First-principles data

Crystal & Symmetry & Method & Remark & Result \\
\hline
ZrFe4Al8 & I4/mmm & r2SCAN & - & volume of the conventional unit cell 366.6 Å³; number of formula units Z 2 \\
WPt2Ge3 & Pmc21 & r2SCAN & - & volume of the conventional unit cell 191.3 Å³; number of atoms in the cell 12 \\
Ba2SnTiO6 & Pmm2 & MACE-MPA-0 (machine-learned potential) & - & volume of the conventional unit cell 140.0 Å³; number of formula units Z 1 \\
BaCa3S4 & P4/mmm & CAM-B3LYP+SOC & - & volume of the conventional unit cell 210.8 Å³; number of formula units Z 1 \\
FeCoGe2 & R3m & r2SCAN & - & volume of the conventional unit cell (hexagonal axes, 60 atoms) 957.0 Å³; volume per atom 15.95 Å³ \\
V7Ru5 & Cmmm & PBEsol & - & volume of the conventional unit cell (Z = 2) 312.2 Å³ \\
Ta3Mo13 & Amm2 & r2SCAN & - & volume of the conventional unit cell 512.6 Å³; number of formula units Z 2 \\
rutile tungsten dioxide & - & PBEsol & - & volume of the conventional unit cell (6 atoms) 66.00 Å³ \\
MgZn5Be4S10 & Cm & r2SCAN & - & volume of the conventional unit cell 706.0 Å³; number of formula units Z 2 \\
As2SO2 & C2 & rev-vdW-DF2 & - & volume of the conventional unit cell (Z = 2) 191.5 Å³ \\
ordered CuIn0.5Al0.5S2 & P-3m1 & r2SCAN+D3(BJ) & - & volume of the conventional unit cell (8 atoms) 161.8 Å³ \\
BaFe2(SeO3)4 & P2/c & r2SCAN+U & - & volume of the conventional unit cell (Z = 2) 565.1 Å³ \\
KAgCeBr6 & P-31c & r2SCAN+rVV10 & - & volume of the conventional unit cell 624.2 Å³; number of formula units Z 2; volume per atom 34.68 Å³ \\
Ca3CoO & Pm-3m & r2SCAN & - & volume of the conventional unit cell (Z = 1) 108.0 Å³ \\
La2Rh4AlGe3 & P-4m2 & r2SCAN & - & volume of the conventional unit cell 185.8 Å³; number of formula units Z 1 \\
RbBa2InS4 & Ama2 & r2SCAN & - & volume of the conventional unit cell (32 atoms) 921.6 Å³; volume per atom 28.80 Å³ \\
TiHfO4 & F-43m & PBEsol & - & volume of the conventional unit cell 644.6 Å³; number of formula units Z 4 \\
Sc2FeGa4Sn2 & I4/mmm & MACE-MPA-0 (machine-learned potential) & - & volume of the conventional unit cell 348.0 Å³; number of formula units Z 2 \\
PtTaBr6 & C2/m & r2SCAN+rVV10 & - & volume of the conventional unit cell (Z = 2) 466.1 Å³ \\
Ho2RuZn3 & R-3m & r2SCAN & - & volume of the conventional unit cell (hexagonal axes, 18 atoms) 319.3 Å³; volume per atom 17.74 Å³ \\
Ca3Al4Zn2 & P-62m & SCAN+rVV10 & - & volume of the conventional unit cell (9 atoms) 192.3 Å³ \\
hcp niobium & - & EAM (force field) & doubtful: it relaxed to a cell whose proportions differ from the given one's by over 8% & volume of the conventional unit cell 35.93 Å³; number of atoms in the cell 2 \\
ordered AgNbSe0.5S2.5 & Cm & r2SCAN & - & volume of the conventional unit cell (20 atoms) 379.3 Å³; volume per atom 18.96 Å³ \\
Na2TlAgCl6 & R3 & r2SCAN+rVV10 & - & volume of the conventional unit cell (hexagonal axes) 737.7 Å³; number of atoms in the cell 30 \\
LaMg2ZnP3 & P63/mmc & r2SCAN & - & volume of the conventional unit cell 318.4 Å³; number of atoms in the cell 14; volume per atom 22.74 Å³ \\
rock-salt cobalt(II) oxide & Fm-3m & r2SCAN & - & volume of the conventional unit cell 74.62 Å³; number of formula units Z 4 \\
MoSSe & Cm & rVV10 & - & volume of the conventional unit cell (Z = 4) 238.8 Å³; volume per atom 19.90 Å³ \\
Heusler Co2TiSn & Fm-3m & r2SCAN & - & volume of the conventional unit cell (16 atoms) 222.1 Å³ \\
Ti2Ta3Pt3 & P63/mcm & r2SCAN & - & volume of the conventional unit cell 266.9 Å³; number of atoms in the cell 16 \\
rhombohedral Sb & R-3m & PBE & - & volume of the conventional unit cell (hexagonal axes, 6 atoms) 190.7 Å³ \\
LiY2NiO6 & P21/c & r2SCAN & - & volume of the conventional unit cell (20 atoms) 208.8 Å³ \\
K4Sn3Si9P12 & Pm & PET-OMAD-S (machine-learned potential) & - & volume of the conventional unit cell 649.5 Å³; number of formula units Z 1 \\